Simulation summary

At the r2SCAN+rVV10 level, TiRhZn [P-3m1] shows an electronic DOS in a window of about ±0.2 eV centered on the Fermi energy of 0.497 states/eV per atom.